DFT results

[SOGGA] intermetallic Ba₂Ag (P3̄m1, trigonal): conventional cell volume = 144.3 Å³, number of formula units Z = 1